Calculated properties

DFT-r2SCAN predicts that Ca2CdAs2 (Cmc21) has a Ca rms vibrational amplitude per axis at 0 K of 5.5 pm, a Ca rms vibrational amplitude per axis at 300 K of 11.2 pm, an As rms vibrational amplitude per axis at 0 K of 4.4 pm, an As rms vibrational amplitude per axis at 300 K of 9.9 pm, a Cd rms vibrational amplitude per axis at 0 K of 4.2 pm and a Cd rms vibrational amplitude per axis at 300 K of 10.4 pm. DFT-r2SCAN predicts that Al<sub>8</sub>SbAs<sub>7</sub> (F-43m) has an Al rms vibrational amplitude per axis at 0 K of 5.2 pm, an Al rms vibrational amplitude per axis at 300 K of 9.1 pm, an As rms vibrational amplitude per axis at 0 K of 4.1 pm, an As rms vibrational amplitude per axis at 300 K of 8.4 pm, a Sb rms vibrational amplitude per axis at 0 K of 3.8 pm and a Sb rms vibrational amplitude per axis at 300 K of 8.7 pm.